* orthorhombic Si2ON2 in Cmc21: PBEsol cell volume V (Z = 4) 239.4 Å³
* orthorhombic NbTi2MnO8 in Cmmm: r2SCAN+U cell volume V 260.4 Å³, number of atoms in the cell 24